First-principles data

1. orthorhombic LiScVO4 [Imma, orthorhombic]: r2SCAN+U unit cell volume (28 atoms) 308.3 Å³, volume per atom 11.01 Å³
2. cubic Ba7CaZr8O24 [Pm-3m, cubic]: DFT-PBE unit cell volume 602.9 Å³, number of formula units Z 1, volume per atom 15.07 Å³
3. trigonal Hf3C2F [P-3m1, trigonal]: r2SCAN+D3(BJ)-ATM cell volume 79.07 Å³, number of atoms in the cell 6
4. orthorhombic TaB (tantalum monoboride) [Pnma, orthorhombic]: DFT-r2SCAN cell volume V 89.92 Å³, number of atoms in the cell 8
5. hexagonal Ti2S [P6_3/mmc, hexagonal]: AM05 unit cell volume (Z = 2) 93.47 Å³, volume per atom 15.58 Å³
6. rhombohedral CdInAlO4 [R3m, rhombohedral]: MACE-MPA-0 (machine-learned potential) unit cell volume (hexagonal axes) 266.4 Å³, number of formula units Z 3
7. Mg3Zn5O8 [Pm]: rigid-ion Morse (force field) cell volume (16 atoms) 197.1 Å³
8. orthorhombic NbWTe4 [Pmn2_1, orthorhombic]: PBE+D3(BJ) unit cell volume (12 atoms) 298.2 Å³
9. hcp metallic lithium [P6_3/mmc, hexagonal]: DFT-PBE unit cell volume (2 atoms) 40.59 Å³
10. perovskite-type LaRh3B: DFT-r2SCAN cell volume V 77.20 Å³, number of atoms in the cell 5
11. Li2ZnSnS4 [I-42m]: DFT-PBE cell volume 346.4 Å³, number of formula units Z 2, volume per atom 21.65 Å³
12. SrPt4Ge2 [P42/mnm]: DFT-r2SCAN unit cell volume 248.5 Å³, number of formula units Z 2, volume per atom 17.75 Å³
13. tetragonal Mo2FeGaN [P4/mmm, tetragonal]: DFT-r2SCAN cell volume V (Z = 1) 63.45 Å³
14. tetragonal LaNbO4 (lanthanum orthoniobate) [P-4m2, tetragonal]: SevenNet-0 (machine-learned potential) volume of the conventional unit cell 75.50 Å³, number of atoms in the cell 6
15. Pb4Sn11TaTe16 [Cm]: r2SCAN+rVV10 unit cell volume 2056 Å³, number of formula units Z 2
16. NiPd2Sn [P4/mmm]: DFT-r2SCAN unit-cell volume 60.02 Å³, number of atoms in the cell 4, volume per atom 15.01 Å³
17. trigonal HfNb2S6 [P-31m, trigonal]: r2SCAN+D3(BJ) unit cell volume 181.3 Å³, number of atoms in the cell 9
18. monoclinic Rh3Sn4 [C2/m, monoclinic]: DFT-r2SCAN volume of the conventional unit cell 279.6 Å³, number of atoms in the cell 14
19. rhombohedral Y2SSe2 [R-3m, rhombohedral]: r2SCAN+D3(BJ) volume of the conventional unit cell (hexagonal axes, 15 atoms) 406.1 Å³
20. hexagonal Y3PtGa3Si2 [P-62m, hexagonal]: SOGGA volume of the unit cell (Z = 1) 166.9 Å³
21. tetragonal Ba2Ca8ZnCd [I4/mmm, tetragonal]: MACE-MPA-0 (machine-learned potential) cell volume (24 atoms) 962.3 Å³
22. wurtzite zinc telluride [P6_3mc, hexagonal]: DFT-PBE unit cell volume (Z = 2) 117.1 Å³
23. Hf2SnN MAX phase [P63/mmc]: HSE12s cell volume (Z = 2) 132.9 Å³
24. orthorhombic ScMnFe2Co2 [Imm2, orthorhombic]: GAM unit cell volume (Z = 2) 167.9 Å³